| formula | space group | theory | result |
|---|---|---|---|
| CuRb3S2 | R-3c | r²SCAN+rVV10 | unit cell volume (hexagonal axes) 1207 Å³; number of atoms in the cell 36 |
| Al16BiO48Sb15 | R3 | optB86b-vdW | volume of the unit cell (hexagonal axes, 240 atoms) 3403 Å³ |
| C3Ga2Nb5 | R-3m | r²SCAN | unit cell volume (hexagonal axes) 413.4 Å³; number of atoms in the cell 30 |
| Al2GeMn | Cmcm | r²SCAN | unit cell volume 238.4 Å³; number of formula units Z 4 |
| Pd | Fm-3m | r²SCAN | cell volume (4 atoms) 59.93 Å³ |
| Cr4MnS8Zn | F-43m | r²SCAN | cell volume (56 atoms) 1013 Å³ |
| wurtzite GaP | P63mc | r²SCAN+D3(BJ) | unit cell volume (Z = 2) 81.21 Å³ |
| Cd2MgS5Zn2 | C2/m | GGA-PBE | conventional cell volume 373.2 Å³; number of formula units Z 2 |
| AgLi2Sb | Fm-3m | GGA-PBEsol | cell volume 270.8 Å³; number of atoms in the cell 16 |
| C3Nb2TaTi | R3m | MACE-MPA-0 (machine-learned potential) | cell volume (hexagonal axes) 259.2 Å³; number of atoms in the cell 21 |
| ordered GaSb0.25As0.5P0.25 | P-42m | GFN1-xTB (tight binding) | volume of the unit cell 198.6 Å³; number of atoms in the cell 8 |
| GeHg2Te4 | I-42m | r²SCAN | volume of the unit cell (Z = 2) 492.6 Å³ |
| Hf3ZrSb2As2 | P-6m2 | GGA-PBEsol | volume of the unit cell (16 atoms) 340.1 Å³ |
| O3Te | R-3c | r²SCAN | cell volume (hexagonal axes, 24 atoms) 275.0 Å³ |
| LaMnSi3 | Fmm2 | MACE-MPA-0 (machine-learned potential) | conventional cell volume (Z = 4) 355.3 Å³; volume per atom 17.76 Å³ |
| Ga2Ru3V3 | R3m | PET-MAD-S 1.6 (machine-learned potential) | unit cell volume (hexagonal axes) 323.4 Å³; number of atoms in the cell 24; volume per atom 13.47 Å³ |
| Al3Sn3Zn6Zr4 | Fmmm | SevenNet-l3i5 (machine-learned potential) | cell volume V (Z = 4) 1164 Å³ |
| ordered Ti0.75Zr0.25Ru | Pmmm | HSE | conventional cell volume (8 atoms) 119.9 Å³ |
| FeSSe | Pmn2_1 | GGA-PBEsol | volume of the unit cell (Z = 2) 86.43 Å³; volume per atom 14.40 Å³ |
| BaInPd | P-6m2 | r²SCAN+rVV10 | cell volume (3 atoms) 89.46 Å³ |
| cubic spinel Ge3N4 | - | PBE+D3(BJ) | cell volume V (Z = 8) 573.0 Å³; volume per atom 10.23 Å³ |
| ILaO | P4/nmm | vdW-DF-cx | unit cell volume (Z = 2) 153.4 Å³ |
| HfSeN2S | I-4m2 | GGA-PBE | cell volume (Z = 2) 160.5 Å³; volume per atom 16.05 Å³ |
| Hg3Se2Te2Zn | Cmm2 | revM06 | cell volume 489.1 Å³; number of formula units Z 2 |